Calculated properties

r2SCAN+rVV10 with HSE06 band edges run on film of cubic NaF(100) on palmierite-type Ba₃V₂O₈(01-12) finished: band offset VBM(film) − VBM(substrate) = -1.70 eV, band offset CBM(film) − CBM(substrate) = 1.79 eV
r2SCAN+rVV10 run on film of cubic CuBr(100) on cubic ZnSe(100), lattice match 2 (remark: not checked against measurements) finished: band offset VBM(film) − VBM(substrate) = 1.37 eV, band offset CBM(film) − CBM(substrate) = 0.47 eV
r2SCAN+rVV10 with HSE06 band edges run on film of monoclinic Te₂O₅(001) on TiO₂(101) (P4₂/mnm) finished: band offset VBM(film) − VBM(substrate) = -0.268 eV, band offset CBM(film) − CBM(substrate) = -0.308 eV
r2SCAN+rVV10 with HSE06 band edges run on film of orthorhombic Na₂PtO₂(011) on hexagonal GaN(10-10) finished: band offset VBM(film) − VBM(substrate) = -0.447 eV, band offset CBM(film) − CBM(substrate) = -0.458 eV
r2SCAN+rVV10 run on film of tetragonal AlInAs₂(001) [zincblende (100)] on tetragonal ZnSnAs₂(100), lattice match 3 (remark: not checked against measurements) finished: band offset VBM(film) − VBM(substrate) = -0.39 eV, band offset CBM(film) − CBM(substrate) = 0.46 eV
r2SCAN+rVV10 with HSE06 band edges run on film of orthorhombic SrHfO₃(001) on monoclinic LaTaO₄(100) finished: band offset VBM(film) − VBM(substrate) = -0.519 eV, band offset CBM(film) − CBM(substrate) = 0.225 eV
r2SCAN+rVV10 with HSE06 band edges run on film of orthorhombic SrCaSi(100) on rhombohedral Al₂O₃(01-12), lattice match 2 finished: band offset VBM(film) − VBM(substrate) = 4.34 eV, band offset CBM(film) − CBM(substrate) = -3.02 eV
HSE06 run on film of cubic CdS(110) on cubic CdSe(110) finished: band offset VBM(film) − VBM(substrate) = -0.60 eV
r2SCAN+rVV10 with HSE06 band edges run on film of monoclinic Ba₂Bi₂O₅(10-1) on cubic AlP(110) finished: band offset VBM(film) − VBM(substrate) = 0.44 eV, band offset CBM(film) − CBM(substrate) = 0.90 eV
r2SCAN+rVV10 with HSE06 band edges run on Fm-3m MgO(100) on R-3m KPrTe2(10-14) (remark: 4f levels left out) finished: band offset VBM(film) − VBM(substrate) = -2.35 eV, band offset CBM(film) − CBM(substrate) = 2.74 eV
r2SCAN+rVV10 with HSE06 band edges run on P63/m Si3N4(11-20) on P42/mnm GeO2(100) finished: band offset VBM(film) − VBM(substrate) = 0.168 eV, band offset CBM(film) − CBM(substrate) = 2.21 eV
r2SCAN+rVV10 with HSE06 band edges run on film of perovskite KMgH₃(110) on cubic BaSnO₃(110), lattice match 4 finished: band offset VBM(film) − VBM(substrate) = 0.631 eV, band offset CBM(film) − CBM(substrate) = 1.66 eV
r2SCAN+rVV10 with HSE06 band edges run on film of cubic SrO(100) on tetragonal HfO₂(101), lattice match 4 finished: band offset VBM(film) − VBM(substrate) = 2.01 eV, band offset CBM(film) − CBM(substrate) = 0.475 eV
r2SCAN+rVV10 with HSE06 band edges run on film of cubic AlAs(110) on cubic ZnGa₂O₄(110) finished: band offset VBM(film) − VBM(substrate) = 2.78 eV, band offset CBM(film) − CBM(substrate) = 0.34 eV
r2SCAN+rVV10 with HSE06 band edges run on Pnma SrSnO3(010) on P4mm PbTiO3(100) finished: band offset VBM(film) − VBM(substrate) = -1.33 eV, band offset CBM(film) − CBM(substrate) = -0.612 eV
r2SCAN+rVV10 with HSE06 band edges run on film of orthorhombic InPO₄(010) on tetragonal MgF₂(101) finished: band offset VBM(film) − VBM(substrate) = 1.60 eV, band offset CBM(film) − CBM(substrate) = -3.50 eV
r2SCAN+rVV10 with HSE06 band edges run on film of tetragonal CaMoO₄(001) on hexagonal CdSe(11-20) finished: band offset VBM(film) − VBM(substrate) = -2.70 eV, band offset CBM(film) − CBM(substrate) = 0.66 eV
r2SCAN+rVV10 with HSE06 band edges run on Fm-3m CdF2(111) on P42/mnm MnF2(100) finished: band offset VBM(film) − VBM(substrate) = -2.82 eV, band offset CBM(film) − CBM(substrate) = -2.42 eV
r2SCAN+rVV10 with HSE06 band edges run on film of hexagonal CaTa₄O₁₁(10-12) on orthorhombic OsAs₂(001) finished: band offset VBM(film) − VBM(substrate) = -3.10 eV, band offset CBM(film) − CBM(substrate) = 0.60 eV
r2SCAN+rVV10 with HSE06 band edges run on film of hexagonal WS₂(0001) on rhombohedral Ca₂Pt₃O₈(0001) finished: band offset VBM(film) − VBM(substrate) = -0.03 eV, band offset CBM(film) − CBM(substrate) = -1.49 eV
r2SCAN+rVV10 with HSE06 band edges run on film of trigonal HfS₂(0001) on cubic Cs₂TeCl₆(111) finished: band offset VBM(film) − VBM(substrate) = -0.26 eV, band offset CBM(film) − CBM(substrate) = -1.61 eV
r2SCAN+rVV10 with HSE06 band edges run on film of trigonal HfS₂(0001) on cubic ZrO₂(111) finished: band offset VBM(film) − VBM(substrate) = 0.514 eV, band offset CBM(film) − CBM(substrate) = -2.63 eV
r2SCAN+rVV10 with HSE06 band edges run on Fm-3m GeTe(111) on P63mc CdSe(10-10) finished: band offset VBM(film) − VBM(substrate) = 1.60 eV, band offset CBM(film) − CBM(substrate) = 0.43 eV
r2SCAN+rVV10 with HSE06 band edges run on film of orthorhombic KAuO₂(010) on cubic InP(100) finished: band offset VBM(film) − VBM(substrate) = -1.87 eV, band offset CBM(film) − CBM(substrate) = -0.357 eV
r2SCAN+rVV10 with HSE06 band edges run on Pn-3m SiC2N4(110) on Pn-3m Ag2O(110) finished: band offset VBM(film) − VBM(substrate) = -0.77 eV, band offset CBM(film) − CBM(substrate) = 3.76 eV
HSE06 run on P-4m2 AlGaAs2(001) [zincblende (100)] on F-43m CuBr(100), fit 2 (remark: not checked against measurements) finished: band offset VBM(film) − VBM(substrate) = -0.13 eV, band offset CBM(film) − CBM(substrate) = -0.55 eV
r2SCAN+rVV10 with HSE06 band edges run on film of orthorhombic SiSe₂(100) on orthorhombic BaGeO₃(001) finished: band offset VBM(film) − VBM(substrate) = 0.67 eV, band offset CBM(film) − CBM(substrate) = -2.18 eV
HSE06 run on film of cubic GaAs(111)B on cubic GaP(111)A, lattice match 4 (remark: not checked against measurements) finished: band offset VBM(film) − VBM(substrate) = 0.66 eV
r2SCAN+rVV10 with HSE06 band edges run on film of rhombohedral Ba₃As₂O₈(0001) on cubic ZrO₂(111) finished: band offset VBM(film) − VBM(substrate) = 2.15 eV, band offset CBM(film) − CBM(substrate) = 3.42 eV
r2SCAN+rVV10 with HSE06 band edges run on R-3m SrCN2(01-12) on I-42d CuInS2(101), fit 3 finished: band offset VBM(film) − VBM(substrate) = -0.136 eV, band offset CBM(film) − CBM(substrate) = 3.08 eV
r2SCAN+rVV10 with HSE06 band edges run on film of zircon-type YVO₄(110) on rhombohedral B₆P(0001) finished: band offset VBM(film) − VBM(substrate) = -2.84 eV, band offset CBM(film) − CBM(substrate) = -1.59 eV
r2SCAN+rVV10 with HSE06 band edges run on film of tetragonal HfO₂(101) on hexagonal MoS₂(0001) finished: band offset VBM(film) − VBM(substrate) = -2.39 eV, band offset CBM(film) − CBM(substrate) = 2.47 eV [experiment: the interface of HfO2 with MoS2: conduction band offset = 1.52 eV (HfO2's edge is the higher, monolayer MoS2)]